{"formula": "Cs2 Mg3 P4 Sn1", "sg": "Cm", "xc": "r²SCAN", "lattice thermal conductivity along a at 300 K by the Boltzmann equation in r2SCAN [W/(m K)]": 1.54, "lattice thermal conductivity along b at 300 K by the Boltzmann equation in r2SCAN [W/(m K)]": 3.46, "lattice thermal conductivity along c at 300 K by the Boltzmann equation in r2SCAN [W/(m K)]": 2.06, "free path beyond which half of the heat is carried at 300 K by the Boltzmann equation in r2SCAN [nm]": 31.1, "mean lattice thermal conductivity with one isotope of each element at 300 K by the Boltzmann equation in r2SCAN [W/(m K)]": 2.36, "share of the heat-carrying phonons' scattering that is by four-phonon collisions at 300 K by the Boltzmann equation in r2SCAN [%]": 9.5}